{"formula": "Hf1 N3 W1 Zr1", "sg": "Imm2", "xc": "PET-OMat-S (machine-learned potential)", "cell volume V [Å³]": 136.2, "number of atoms in the cell": 12, "volume per atom [Å³]": 11.35}
{"formula": "Cs2NaRhF6", "sg": "Fm-3m", "xc": "DFT (LDA)", "cell volume V (Z = 4) [Å³]": 613.7}
{"formula": "NiSi2 (nickel disilicide)", "sg": "I4/mcm", "xc": "rVV10", "cell volume V [Å³]": 153.6, "number of formula units Z": 4, "volume per atom [Å³]": 12.80}
{"formula": "ZnCdTe2", "sg": "Pmn21", "xc": "rev-vdW-DF2", "cell volume V [Å³]": 259.1, "number of atoms in the cell": 8, "volume per atom [Å³]": 32.39}
{"formula": "Ti3InN", "sg": "Pm-3m", "xc": "DFT-PBE", "cell volume V [Å³]": 74.05, "number of atoms in the cell": 5, "volume per atom [Å³]": 14.81}
{"formula": "Br2 Cl4 Cs2 S1", "sg": "I4/mmm", "xc": "DFT (LDA)", "cell volume V [Å³]": 495.2, "number of atoms in the cell": 18, "volume per atom [Å³]": 27.51}
{"formula": "F6 Hg1 Sn1", "sg": "P4/mmm", "xc": "r2SCAN+D3(BJ)", "cell volume V [Å³]": 160.9, "number of atoms in the cell": 8, "volume per atom [Å³]": 20.12}
{"formula": "C3 Cr2 Hf2", "sg": "C2/m", "xc": "r2SCAN+rVV10", "cell volume V [Å³]": 163.7, "number of atoms in the cell": 14}
{"formula": "CoB", "sg": "Pnma", "xc": "DFT-PBE", "cell volume V [Å³]": 61.91, "number of atoms in the cell": 8}
{"formula": "zincblende SnGe", "xc": "AM05", "cell volume V [Å³]": 231.5, "number of formula units Z": 4}
{"formula": "Na2MgHf2S6", "sg": "C2/m", "xc": "DFT-r2SCAN", "cell volume V (Z = 2) [Å³]": 477.2}
{"formula": "Lu2 Sn1 Te4", "sg": "Pnma", "xc": "r2SCAN+rVV10", "cell volume V [Å³]": 896.0, "number of atoms in the cell": 28, "volume per atom [Å³]": 32.00}